First-principles data

compound & space group & system & theory & remark & result & experimental value \\
\hline
Ac2MnPtO6 & Fm-3m, cubic & - & r2SCAN+U & - & computed E_g 1.8 eV & - \\
Rb2AgIrCl6 & Fm-3m, cubic & - & derived from HSE06 under pressure (with r2SCAN+rVV10's cells and pressures) & - & absolute value of the hydrostatic deformation potential of the HSE06 band gap 0.49 eV & - \\
Cs5Ag2Cl4 & I4/mmm, tetragonal & - & r2SCAN, for the best-conducting or the mean polarisation & - & ħω at interband Im ε = 1 (best-conducting or mean polarization) 0.98 eV; lowest plasmon energy for the electric field along the most conductive direction or averaged over directions 2.03 eV & - \\
A15 Zr3Au & - & - & phonons alone in PBEsol, at 300 K & - & electron mean free path λ (300 K) 3.1 nm & - \\
Na3AsS3 & P213, cubic & - & r²SCAN & - & electronic part of the relative permittivity (ε_el) 4.25 & - \\
BaSi & Cmcm, orthorhombic & - & GGA-PBEsol & doubtful & λ_ep 0.211; electron mean free path (EMFP) at room temperature 8.468 nm & - \\
RbIn2SbO6 & P1, triclinic & - & r²SCAN & - & bulk modulus 52 GPa & - \\
CaPbTe2 & P4/mmm & - & PET-OMAD-S (machine-learned potential) & - & transverse sound velocity v_t of the polycrystalline aggregate 1.841 km/s; θ_D from elastic constants 191.2 K & - \\
3C-SiC & - & under 9 GPa & GGA-PBEsol & - & harmonic mean of the directional hole effective masses 0.504 mₑ & SiC (3C, F-43m) at ambient pressure: hole mass 0.45 m_e \\
Au2SiS4 & I222, orthorhombic & - & HSE & - & computed E_g 1.4 eV & - \\
KTlO & Pnma, orthorhombic & - & r²SCAN & - & density ρ 6.01 g cm⁻³; ΔE vs. competing phases 32 meV atom⁻¹; cohesive energy per atom 2.99 eV atom⁻¹ & - \\
Li6NiCl8 & Fm-3m, cubic & - & r2SCAN+U & - & density ρ 2.40 g cm⁻³; ΔE vs. competing phases -1 meV atom⁻¹ & - \\